DFT results

Compound  Space group  Method  Result
Sc₅Ni₃  P6₃/mcm  r2SCAN  Sc 3d orbital occupancy per atom 1.9; Sc 3d-band center vs. E_F (occupied states) -1.67 eV; Ni 3d orbital occupancy per atom 8.9; Ni 3d-band center vs. E_F (occupied states) -2.14 eV
Mg₂GeSiN₄  Pmn2₁  r2SCAN  Ge 4s orbital occupancy per atom 1.0; occupied Ge 4s band center relative to the valence band maximum -10.36 eV; Ge 4p orbital occupancy per atom 1.3; occupied Ge 4p band center relative to the valence band maximum -4.30 eV; Si 3p orbital occupancy per atom 1.1; occupied Si 3p band center relative to the valence band maximum -4.34 eV